First-principles data

Ti6MnGa3 (P21/m) by r²SCAN → electronic DOS at the Fermi energy 0.50 per eV per atom
Mg2PtGa8 (P4/mmm) by r²SCAN → electronic DOS at the Fermi energy 0.34 per eV per atom
TmNi2P2 (I4/mmm) by r²SCAN → electronic DOS at the Fermi energy 0.28 per eV per atom
Sc4RuAl (F-43m) by r²SCAN → electronic DOS at the Fermi energy 0.89 per eV per atom
MgV2Ir3 (P4/mmm) by r²SCAN → electronic DOS at the Fermi energy 0.56 per eV per atom
Cu8SnS8 (P-4m2) by r²SCAN → electronic DOS at the Fermi energy 0.66 per eV per atom
Ag6Zn2Al3 (R-3m) by r²SCAN → electronic DOS at the Fermi energy 0.30 per eV per atom
tetragonal YC2 (I4/mmm) by r²SCAN → electronic DOS at the Fermi energy 0.25 per eV per atom